Task: estimate the PBEsol+DMFT result for RuIrO4 (space group No. 31).
Answer: Sommerfeld coefficient γ 11.616 mJ/(mol K²)

Q: What does PBEsol+DMFT give for Ni2PtAl3 (space group No. 156)?
A: The Sommerfeld coefficient γ is 7.518 mJ/(mol K²).

Task: estimate the PBEsol+DMFT result for Fe3Ni (space group No. 194) (remark: not the ground state).
Answer: Sommerfeld coefficient γ 105.08 mJ/(mol K²)

Task: estimate the PBEsol+DMFT result for IrRu3 (space group P63/mmc).
Answer: Sommerfeld coefficient γ 8.352 mJ/(mol K²)